First-principles data

L10 TiIr
functional: r²SCAN
hull distance: 24 meV atom⁻¹
cohesive energy: 6.84 eV/atom
density of states at the Fermi level: 0.93 per eV per atom
band-structure Sommerfeld coefficient γ_band: 4.40 mJ/(mol K²)
mass per unit volume: 13.41 g/cm³
SOC-corrected formation energy: -0.927 eV/atom

BaNiSn₃ (I4mm)
functional: r²SCAN
hull distance: 10 meV atom⁻¹
cohesive energy: 3.79 eV/atom
density of states at the Fermi level: 0.38 per eV per atom
band-structure Sommerfeld coefficient γ_band: 4.50 mJ/(mol K²)
mass per unit volume: 7.16 g/cm³
SOC-corrected formation energy: -0.491 eV/atom

Ba₂PdPt₄Sn₃ (P-4m2)
functional: r²SCAN
hull distance: 71 meV atom⁻¹
cohesive energy: 4.82 eV/atom
density of states at the Fermi level: 0.53 per eV per atom
band-structure Sommerfeld coefficient γ_band: 12.5 mJ/(mol K²)
mass per unit volume: 10.72 g/cm³
SOC-corrected formation energy: -0.717 eV/atom

Sc3AsP2 (P-3m1)
functional: r²SCAN
hull distance: 3 meV atom⁻¹
cohesive energy: 5.28 eV/atom
density of states at the Fermi level: 0.11 per eV per atom
band-structure Sommerfeld coefficient γ_band: 1.56 mJ/(mol K²)
mass per unit volume: 3.89 g/cm³

Sr2OsN2 (C2/m)
functional: r²SCAN
hull distance: 138 meV atom⁻¹
cohesive energy: 4.81 eV/atom
density of states at the Fermi level: 0.37 per eV per atom
band-structure Sommerfeld coefficient γ_band: 4.30 mJ/(mol K²)
mass per unit volume: 7.16 g/cm³
SOC-corrected formation energy: -0.549 eV/atom

Sc₂TiAlN (P4/mmm)
functional: r²SCAN
hull distance: 52 meV atom⁻¹
cohesive energy: 5.33 eV/atom
density of states at the Fermi level: 0.50 per eV per atom
band-structure Sommerfeld coefficient γ_band: 5.90 mJ/(mol K²)
mass per unit volume: 3.71 g/cm³

CaNi₃Al₂ (P6/mmm)
functional: r²SCAN
hull distance: 22 meV atom⁻¹
cohesive energy: 4.34 eV/atom
density of states at the Fermi level: 0.29 per eV per atom
band-structure Sommerfeld coefficient γ_band: 4.14 mJ/(mol K²)
mass per unit volume: 5.02 g/cm³

Ni4CdP3 (Imm2)
functional: r²SCAN
hull distance: 3 meV atom⁻¹
cohesive energy: 4.17 eV/atom
density of states at the Fermi level: 0.41 per eV per atom
band-structure Sommerfeld coefficient γ_band: 7.76 mJ/(mol K²)
mass per unit volume: 7.08 g/cm³

PdGeSe₄ (P2/m)
functional: r2SCAN+rVV10
hull distance: 40 meV atom⁻¹
cohesive energy: 3.49 eV/atom
density of states at the Fermi level: 0.08 per eV per atom
band-structure Sommerfeld coefficient γ_band: 1.14 mJ/(mol K²)
mass per unit volume: 6.07 g/cm³

ZnNi₂Te₃ (P2₁/m)
functional: r2SCAN+rVV10
hull distance: 109 meV atom⁻¹
cohesive energy: 3.38 eV/atom
density of states at the Fermi level: 0.62 per eV per atom
band-structure Sommerfeld coefficient γ_band: 8.76 mJ/(mol K²)
mass per unit volume: 7.24 g/cm³
SOC-corrected formation energy: -0.205 eV/atom

Mo₂Fe₅AlB₂ (P4/mbm)
functional: r²SCAN
hull distance: 190 meV atom⁻¹
cohesive energy: 5.17 eV/atom
density of states at the Fermi level: 0.41 per eV per atom
band-structure Sommerfeld coefficient γ_band: 9.6 mJ/(mol K²)
mass per unit volume: 8.16 g/cm³

Mg₂AuZn (Cmcm)
functional: r²SCAN
hull distance: 5 meV atom⁻¹
cohesive energy: 2.48 eV/atom
density of states at the Fermi level: 0.24 per eV per atom
band-structure Sommerfeld coefficient γ_band: 2.24 mJ/(mol K²)
mass per unit volume: 7.21 g/cm³
SOC-corrected formation energy: -0.419 eV/atom